Calculated properties

MgPbSn4Se6 (P2/m, #10) was studied in LDA, where its calculated band gap equals 0.0 eV. C11H15CuCl2N2O2 (P1, #1) was studied in HSE06+D3(BJ), where its calculated band gap equals 1.5 eV. Within HSE06, BaSrHfNbO6 (F-43m, #216) is found to have a calculated band gap of 0.1 eV. NiHf2S4 (C2/m) was studied in HSE06, where its calculated band gap equals 0.0 eV.